First-principles data

formula  symmetry  method  result
α-CW2  No. 164  PBEsol  cell volume V 37.00 Å³; number of atoms in the cell 3
hexagonal Al2PtSc6  No. 189  r2SCAN  cell volume V (Z = 1) 194.6 Å³
cubic Pt2Y  No. 227  r2SCAN  cell volume V (24 atoms) 447.1 Å³
hexagonal CGaW2  No. 194  BLYP  cell volume V (Z = 2) 113.2 Å³
orthorhombic Al3AsGa2Sb4  No. 44  PBE  cell volume V 576.4 Å³; number of formula units Z 2; volume per atom 28.82 Å³
B2AlIn5Sb4As4  Imm2  PBEsol  cell volume V 835.4 Å³; number of formula units Z 2
pyrochlore Y2Hf2O7  Fd-3m  r2SCAN  cell volume V 1144 Å³; number of formula units Z 8
CaMn(CO3)2  R-3  r2SCAN+U  cell volume V (hexagonal axes, 30 atoms) 337.5 Å³